First-principles data

As measured, MnS2 (Pa-3) has an ordered moment of 5 μB (for Mn, 4.2 K).
Task: estimate the rev-vdW-DF2 result for MnS2 [P6_3mc] (90° spin spiral).
Answer: maximum site-projected spin moment 2.720 μB and energy relative to the ferromagnetically initialized state -2.424 meV per Mn atom